Ho<sub>2</sub>NiGe<sub>6</sub> (space group No. 38) was studied in r2SCAN, where its atomic volume equals 18.8 Å^3/atom. Within PBEsol, ScNbRh<sub>4</sub> (space group No. 216) is found to have a lowest Γ-point phonon frequency excluding acoustic modes (imaginary reported as negative) of -106.7 cm^-1. Sr4Au3Sb (space group I4/mmm) was studied in PET-MAD-S 1.6 (machine-learned potential) (remark: without LO-TO splitting), where its highest phonon wavenumber at q = 0 (without LO–TO splitting) equals 149 cm^-1. Cs<sub>3</sub>CuSn<sub>4</sub> (space group No. 59) was studied in r2SCAN, where its energy above the convex hull equals 8 meV per atom, its cohesive energy per atom equals 2.69 eV per atom, its crystal density equals 4.53 g/cc and its spin-orbit-corrected formation energy per atom equals -0.318 eV per atom. Within r²SCAN with spin–orbit coupling, electrons as charge carriers in RbKS (space group No. 62) is found to have a Seebeck coefficient at 900 K and a carrier concentration of 1e+18 cm⁻³ of -493 μV K⁻¹, a Seebeck coefficient at 900 K and a carrier concentration of 1e+19 cm⁻³ of -297 μV K⁻¹ and a Seebeck coefficient at 900 K and a carrier concentration of 1e+20 cm⁻³ of -124 μV K⁻¹. Within r2SCAN, Ca6Ag2Au (space group Immm) is found to have a Fermi-level density of states g(E<sub>F</sub>) in the presence of SOC of 0.77 per eV per atom. amorphous C72Si28 at 2.176 g/cm³ was studied in r²SCAN+rVV10 (remark: a learned potential made the glass), where its tensile modulus equals 168.825 GPa, its average number of nearest neighbors per atom equals 3.330, its avg. bond length equals 1.737 Å, its formation energy equals 0.544 eV per atom and its calculated pressure equals -2.292 GPa. Within r2SCAN, Hf<sub>2</sub>Sb (space group No. 139) is found to have a unit-cell edge length a of 3.693 Å, a lattice parameter c of 9.535 Å, a crystal density of 12.23 g/cc and a mean nearest-neighbor separation of 3.035 Å. Within optB88-vdW, magnesium metastannate (MgSnO<sub>3</sub>) (space group No. 11) (-3% biaxial strain in the (001) plane) is found to have a strain energy of 11.82 meV per atom and an average of the two in-plane principal stresses (tension taken as positive) of -4.430 GPa. Rb<sub>2</sub>LiPO<sub>4</sub> (space group No. 36) (at 300 K) was studied in r2SCAN, where its phonon thermal conductivity equals 1.3 W/m·K, its isotopically pure lattice thermal conductivity equals 1.3 W/m·K, its κ<sub>lat</sub> (grain size 100 nm) equals 1.1 W/m·K, its lattice thermal diffusivity α<sub>L</sub> equals 0.66 mm²/s, its ρc_v equals 1.94 MJ/(m³ K) and its anharmonic linewidth/frequency (heat-capacity-weighted, %) equals 4.1. Within r2SCAN, NbVW2 (space group Immm) is found to have a net magnetic moment μ of 0.00 Bohr magnetons per atom. monoclinic TiO(001) on triclinic In<sub>4</sub>Sn<sub>3</sub>O<sub>12</sub>(001) was studied in r²SCAN+rVV10 with HSE06 band edges (remark: this method failed a lab check: a barrier's change between two metals on one substrate), where its electron injection barrier equals -0.91 eV and its hole injection barrier equals 3.69 eV.